Mg6GeO8 in Fm-3m
functional: HSE06 hybrid DFT
volume of the unit cell: 589.2 Å³
number of formula units Z: 4

In₅AlSb₆ in Cm
functional: GGA-PBE
conventional cell volume: 850.6 Å³
number of atoms in the cell: 24
volume per atom: 35.44 Å³

NaPbCl₃ in Pm
functional: optB86b-vdW
unit cell volume (5 atoms): 164.8 Å³
volume per atom: 32.97 Å³

aluminium arsenate in P-1
functional: r2SCAN meta-GGA
cell volume: 158.9 Å³
number of formula units Z: 3

ZnB₁₂O₁₄(OH)₁₀ in P2₁/c
functional: optB88-vdW
volume of the conventional unit cell: 838.5 Å³
number of formula units Z: 2

Pt₂PdNi₃ in P2/m
functional: EAM (force field)
cell volume V (Z = 1): 76.23 Å³

Ti4N3 in Pm-3m
functional: r2SCAN meta-GGA
unit cell volume (Z = 1): 74.97 Å³
volume per atom: 10.71 Å³

fluorite-type PtSn₂ in Fm-3m
functional: PET-OMAD-S (machine-learned potential)
unit cell volume (12 atoms): 268.2 Å³
volume per atom: 22.35 Å³

NaAuSe in Cmcm
functional: r2SCAN meta-GGA
volume of the conventional unit cell (12 atoms): 302.4 Å³

AgICl₂ in C2/m
functional: r²SCAN+rVV10
volume of the conventional unit cell (8 atoms): 216.8 Å³

CaYAgTe3 in Cmcm
functional: GGA-PBEsol
cell volume V (Z = 4): 677.9 Å³

Sr₃Rh₄As₄ in Pmmm
functional: r2SCAN meta-GGA
volume of the conventional unit cell (Z = 1): 228.1 Å³

Au₂AgCu in P4/mmm
functional: r²SCAN-L
volume of the conventional unit cell: 65.55 Å³
number of formula units Z: 1

Au9InSb2 in P-3m1
functional: WC
cell volume: 223.9 Å³
number of atoms in the cell: 12

Cs10Ge4Te3 in P-42m
functional: r²SCAN+rVV10
unit cell volume: 806.8 Å³
number of formula units Z: 1

Cd2Mg2STe3 in P3m1
functional: HSE06 hybrid DFT
cell volume V: 253.6 Å³
number of formula units Z: 1
volume per atom: 31.70 Å³

C20H10F8O4 in P-1
functional: rVV10
unit-cell volume: 438.0 Å³
number of formula units Z: 1

ErCdGa in P-62m
functional: r2SCAN meta-GGA
unit cell volume (Z = 3): 192.1 Å³

Ni₃AlO₆ in P-3m1
functional: r2SCAN meta-GGA
unit cell volume (40 atoms): 391.6 Å³
volume per atom: 9.790 Å³

In4Al2PSb5 in P3m1
functional: r2SCAN meta-GGA
cell volume (Z = 1): 379.3 Å³

Li₂BC in R-3m
functional: r²SCAN+rVV10
cell volume (hexagonal axes, Z = 6): 239.5 Å³

silicon dioxide in P2₁/c
functional: MACE-MPA-0 (machine-learned potential)
remark: doubtful: the cells may differ in a second way, such as a distortion that only some of them made, so their differences needn't come from the stated change
conventional cell volume: 374.4 Å³
number of atoms in the cell: 24

NaCl-type barium telluride
functional: r2SCAN meta-GGA
unit cell volume: 352.6 Å³
number of atoms in the cell: 8

yttrium hafnate in C2/m
functional: r2SCAN meta-GGA
unit-cell volume: 354.0 Å³
number of atoms in the cell: 22